First-principles data

| Compound | Symmetry | Functional | Remark | ΔE$_{f}$ [eV/atom] |
|---|---|---|---|---|
| AuMgSr$_{6}$ | #38 | r2SCAN | - | -0.18 |
| Cr$_{3}$KO$_{5}$ | #12 | r2SCAN+U | - | -2.29 |
| molybdenum borocarbide | #63 | r2SCAN | - | -0.28 |
| Hf$_{2}$S$_{4}$Se$_{2}$Sn | #8 | r2SCAN+rVV10+SOC | - | -1.31 |
| O$_{8}$TaV$_{3}$ | #5 | r2SCAN+U | - | -2.70 |
| Ge2ClF3 | P213 | r2SCAN | - | -1.83 |
| Ag$_{4}$La$_{3}$Ni$_{2}$ | #12 | r2SCAN | - | -0.23 |
| Cu$_{2}$KNaTe$_{2}$ | #164 | PBEsol+D3 | doubtful: it includes the strain energy of another functional's geometry | -0.44 |